CsKLi2Se2 (P4mm) was studied in r2SCAN+rVV10, where its cell volume equals 160.7 Å³ and its number of atoms in the cell equals 6. Ba2CPNBr2 (Cm) was studied in MS2, where its cell volume (14 atoms) equals 428.0 Å³ and its volume per atom equals 30.57 Å³. triclinic Mg3MoN4 (P-1) was studied in r2SCAN, where its cell volume equals 165.1 Å³ and its number of formula units Z equals 2. Within PBEsol, tetragonal SrAg5Ga (I-4m2) is found to have a cell volume of 269.7 Å³, a number of atoms in the cell of 14 and a volume per atom of 19.27 Å³. trigonal TiMoAl (P3m1) was studied in PET-OMat-S (machine-learned potential), where its cell volume (Z = 1) equals 48.74 Å³ and its volume per atom equals 16.25 Å³. rhombohedral V3Ru3Ga2 (R3m) was studied in PET-OMAD-S (machine-learned potential), where its cell volume (hexagonal axes) equals 316.7 Å³ and its number of atoms in the cell equals 24. WSiGe (Pmmn) was studied in PBE, where its cell volume (Z = 4) equals 174.6 Å³ and its volume per atom equals 14.55 Å³. monoclinic In2SSe2 (Cm) was studied in r2SCAN, where its cell volume equals 290.2 Å³, its number of atoms in the cell equals 10 and its volume per atom equals 29.02 Å³. tetragonal FePtAl2 (P4/mmm) was studied in EAM (force field), where its cell volume equals 55.89 Å³, its number of atoms in the cell equals 4 and its volume per atom equals 13.97 Å³. Within PBE, cubic ordered Zn0.25Hg0.75Te (P-43m) is found to have a cell volume of 278.8 Å³ and a number of atoms in the cell of 8. SrRhIrGe2 (F222) was studied in r2SCAN, where its cell volume equals 381.9 Å³ and its number of formula units Z equals 4. Within r2SCAN, hexagonal TiCuGe (P63/mmc) is found to have a cell volume (Z = 2) of 85.50 Å³. Within r2SCAN+U+rVV10, monoclinic KSrCoBr5 (C2/c) is found to have a cell volume of 1127 Å³ and a number of atoms in the cell of 32. Within r2SCAN, cubic SrLaZnIn (F-43m) is found to have a cell volume of 484.3 Å³, a number of atoms in the cell of 16 and a volume per atom of 30.27 Å³. MnP-type platinum monosilicide was studied in WC, where its cell volume (Z = 4) equals 120.8 Å³. tetragonal IrPd2NiGe2 (P4/nmm) was studied in PET-OMat-S (machine-learned potential), where its cell volume (12 atoms) equals 180.3 Å³ and its volume per atom equals 15.02 Å³.